Computed values

According to r²SCAN+D4, La4S2TeSeH4 (space group C2/m) (remark: doubtful: it includes the strain energy of another functional's geometry) has an excess enthalpy over a mechanical mixture of P3̄m1 La₂STeH₂ and P3̄m1 La₂SSeH₂ of 11.36 meV per atom.